DFT results

With r2SCAN+rVV10, we obtain for Al2Ge2TeSe (P2/m) a mean distance from the Ge site to its 4 nearest neighbours of 2.442 Å.